According to r2SCAN+rVV10, monoclinic CdIn₂Br₂Cl₂ (C2/m) has a m*_DOS,h of 4.2 m_0, a valence-band effective DOS at 300 K of 2.2e+20 cm⁻³ and an energy offset between the first and second valence bands of 0.32 eV.